First-principles data

r2SCAN+rVV10 gives CsNi2As2 in #139 a conventional cell volume (10 atoms) of 223.0 Å³.
r2SCAN predicts that HfWNbC3 in #156 has a conventional cell volume of 67.92 Å³, a number of atoms in the cell of 6 and a volume per atom of 11.32 Å³.
r2SCAN+U gives ZnMnF6 in #148 a conventional cell volume (hexagonal axes) of 280.6 Å³ and a number of atoms in the cell of 24.
PBE+D3(BJ) predicts that NbPtS4 in #10 has a conventional cell volume of 113.2 Å³ and a number of formula units Z of 1.
EAM (force field) predicts that FeCo2Pt5 in Cm has a conventional cell volume (Z = 4) of 428.4 Å³.
PBE+D3(BJ) gives YTeCl in P63mc a conventional cell volume of 181.6 Å³ and a number of formula units Z of 2.
PBE gives Sn2Ge2CSi7 in #8 a conventional cell volume (24 atoms) of 508.1 Å³.
LDA gives BiMoN3 in #40 a conventional cell volume of 297.1 Å³ and a number of atoms in the cell of 20.
r2SCAN predicts that NaAg8Al4 in I4/mmm has a conventional cell volume of 457.6 Å³ and a number of atoms in the cell of 26.
r2SCAN gives Zr2NiGe2 in #12 a conventional cell volume (20 atoms) of 337.0 Å³.
r2SCAN+rVV10 gives RhMo2Te4 in #2 a conventional cell volume of 700.8 Å³ and a number of atoms in the cell of 28.
HSE06 gives FeO in #12 a conventional cell volume (8 atoms) of 81.60 Å³.